compound, space group, theory, remark, result
BaPt3P, P4mm, vdW-DF2, doubtful: it relaxed to a cell whose proportions differ from the given one's by over 8%, unit cell volume 111.1 Å³; number of atoms in the cell 5
HfTiTe6, Pm, rev-vdW-DF2, -, volume of the conventional unit cell 231.4 Å³; number of formula units Z 1; volume per atom 28.92 Å³
Hf3RuCu2, P4/mmm, PET-OMAD-S (machine-learned potential), -, volume of the conventional unit cell 98.87 Å³; number of formula units Z 1; volume per atom 16.48 Å³
Mo3C2, P4/mbm, r²SCAN, -, conventional cell volume (10 atoms) 110.2 Å³
B2 VRu, Pm-3m, HISS, -, volume of the conventional unit cell 25.97 Å³; number of formula units Z 1
nickel monoaluminide, Pmmn, PBEsol, -, volume of the conventional unit cell (Z = 2) 48.78 Å³
Fe3B4, Immm, PET-OMat-S (machine-learned potential), -, unit-cell volume (14 atoms) 106.9 Å³
Au2Cu3NiIn2, Amm2, PBEsol, -, cell volume V 239.7 Å³; number of formula units Z 2; volume per atom 14.98 Å³